DFT results

| Compound | Symmetry | Method | Result |
|---|---|---|---|
| InGaN2 | P3m1 | revTPSS | volume of the unit cell 54.60 Å³; number of formula units Z 1; volume per atom 13.65 Å³ |
| orthorhombic Fe4PtPdNi2 | Cmmm, orthorhombic | MACE-MPA-0 (machine-learned potential) | volume of the unit cell 205.4 Å³; number of atoms in the cell 16 |